First-principles data

compound; space group; functional; result
CsLiMoO4; P63; r2SCAN; "field gradient Vzz (Cs) -3.52 ×10²¹ V/m²; field gradient's asymmetry (Cs) 0.00; quadrupole coupling size (Cs) 0.292 MHz; highest NQR line (Cs) 0.063 MHz; field gradient Vzz (Li) 0.018 ×10²¹ V/m²; field gradient's asymmetry (Li) 0.00"
BaCa3Ir; Pm-3m; r2SCAN; "field gradient Vzz (Ca) -5.24 ×10²¹ V/m²; quadrupole coupling size (Ca) 5.17 MHz; highest NQR line (Ca) 1.11 MHz"
orthorhombic CuRhCoTi; Pmmm; r2SCAN; "field gradient Vzz (Ti) 0.94 ×10²¹ V/m²; field gradient's asymmetry (Ti) 0.79; quadrupole coupling size (Ti) 5.62 MHz; highest NQR line (Ti) 1.12 MHz; field gradient Vzz (Co) 4.19 ×10²¹ V/m²; field gradient's asymmetry (Co) 0.50"
orthorhombic Pd4Ti3Si4; Immm; r2SCAN; "field gradient Vzz (Pd) -2.41 ×10²¹ V/m²; field gradient's asymmetry (Pd) 0.36; quadrupole coupling size (Pd) 38.4 MHz; highest NQR line (Pd) 11.3 MHz"
monoclinic RhLi2KF6; C2/c; r2SCAN; "field gradient Vzz (K) -2.80 ×10²¹ V/m²; field gradient's asymmetry (K) 0.73; quadrupole coupling size (K) 4.08 MHz; highest NQR line (K) 2.21 MHz; field gradient Vzz (Li) 0.047 ×10²¹ V/m²; field gradient's asymmetry (Li) 0.80"
YNiHf2N4; Cmcm; r2SCAN; "field gradient Vzz (Hf) 4.37 ×10²¹ V/m²; field gradient's asymmetry (Hf) 0.25; quadrupole coupling size (Hf) 356 MHz; highest NQR line (Hf) 75.9 MHz"
monoclinic C12H8CdN4O2; P21/c; r²SCAN+rVV10; "field gradient Vzz (Cd) -12.4 ×10²¹ V/m²; field gradient's asymmetry (Cd) 0.39; field gradient Vzz (O) -11.5 ×10²¹ V/m²; field gradient's asymmetry (O) 0.86; quadrupole coupling size (O) 7.14 MHz; highest NQR line (O) 1.93 MHz"
monoclinic SnPbRbBr5; C2/c; r²SCAN+rVV10; "field gradient Vzz (Sn) -5.88 ×10²¹ V/m²; field gradient's asymmetry (Sn) 0.85"
Hf3PdN; Cmcm; r2SCAN; "field gradient Vzz (N) -0.43 ×10²¹ V/m²; field gradient's asymmetry (N) 0.23; quadrupole coupling size (N) 0.213 MHz; highest NQR line (N) 0.172 MHz"
hexagonal Al2Ag3Sc; P63/mmc; r2SCAN; "field gradient Vzz (Sc) -2.31 ×10²¹ V/m²; field gradient's asymmetry (Sc) 0.00; quadrupole coupling size (Sc) 12.3 MHz; highest NQR line (Sc) 2.63 MHz; field gradient Vzz (Al) 2.30 ×10²¹ V/m²; field gradient's asymmetry (Al) 0.00"
tetragonal ordered Y3In0.5Al0.5; P4/mmm; r2SCAN; "field gradient Vzz (In) 0.93 ×10²¹ V/m²; field gradient's asymmetry (In) 0.00; quadrupole coupling size (In) 17.3 MHz; highest NQR line (In) 2.88 MHz; field gradient Vzz (Al) -0.19 ×10²¹ V/m²; field gradient's asymmetry (Al) 0.00"
orthorhombic Ga4In3Au4; Immm; r2SCAN; "field gradient Vzz (Ga) -3.56 ×10²¹ V/m²; field gradient's asymmetry (Ga) 0.54; quadrupole coupling size (Ga) 14.7 MHz; highest NQR line (Ga) 7.71 MHz"